First-principles data

Calculations on Sc8C3N (space group R-3m) with DFT (r2SCAN) yield a cell volume V (hexagonal axes, 36 atoms) of 618.5 Å³. With MS-B86bl, we obtain for ordered Ga₀.₂₅Al₀.₇₅As₀.₅P₀.₅ (space group P3m1) a conventional cell volume of 176.4 Å³ and a number of atoms in the cell of 8. Calculations on Ga₂Se₂S (space group Cm) with vdW-DF3-opt1 yield a cell volume of 441.6 Å³ and a number of atoms in the cell of 20. With rVV10, we obtain for BiSeBr (space group P63mc) a cell volume of 193.5 Å³, a number of formula units Z of 2 and a volume per atom of 32.24 Å³. Calculations on Hf₃NbN₄ (space group Pm3̄m) with DFT (PBEsol) yield a conventional cell volume of 89.22 Å³, a number of atoms in the cell of 8 and a volume per atom of 11.15 Å³. Calculations on 2H-tungsten diselenide (space group P6₃/mmc) with r2SCAN+D3(BJ) yield a unit cell volume of 123.2 Å³ and a number of formula units Z of 2. With r2SCAN+U, we obtain for V₄O₉F₂ (space group I4mm) a unit-cell volume of 486.9 Å³ and a number of formula units Z of 2. Calculations on GaAlB2P4 (space group Amm2) with PBEsol+D3(BJ) yield a cell volume (16 atoms) of 246.0 Å³. Calculations on InGaPBi (space group Cc) with hybrid DFT (HSE06) yield a volume of the conventional unit cell (Z = 4) of 450.8 Å³ and a volume per atom of 28.17 Å³. Calculations on beta1-trinickel silicide with DFT (r2SCAN) yield a cell volume of 41.64 Å³ and a number of atoms in the cell of 4. Calculations on Na₂CrGe₈Te₁₁ (space group P1) with DFT (r2SCAN) yield a cell volume V (22 atoms) of 605.4 Å³ and a volume per atom of 27.52 Å³. With optB86b-vdW, we obtain for Hf₂TaIn (space group P4/mmm) a cell volume of 82.37 Å³, a number of atoms in the cell of 4 and a volume per atom of 20.59 Å³.